DFT results

[DFT-r2SCAN] CsHfNaTe3 (Cmcm): unit cell volume (Z = 4) = 852.0 Å³
[DFT-r2SCAN] InMg2NS4Zn2 (Pca2_1): cell volume (80 atoms) = 1580 Å³
[r²SCAN+rVV10] BiPbPdRb (R3m): volume of the unit cell (hexagonal axes) = 392.4 Å³, number of atoms in the cell = 12
[DFT-PBE] GaSc2AlB2N6 (Cm): volume of the conventional unit cell = 247.5 Å³, number of formula units Z = 2
[MS-B86bl] Al5NbTi2 (Pmmm): unit cell volume = 129.4 Å³, number of atoms in the cell = 8, volume per atom = 16.17 Å³
[PBE+D3(BJ)] Cl2P5 (R-3m): conventional cell volume (hexagonal axes) = 377.8 Å³, number of atoms in the cell = 21
[DFT-PBEsol] cubic boron phosphide: volume of the unit cell = 92.37 Å³, number of formula units Z = 4, volume per atom = 11.55 Å³
[DFT-r2SCAN] La2RhCu (Amm2): unit cell volume (8 atoms) = 193.6 Å³, volume per atom = 24.20 Å³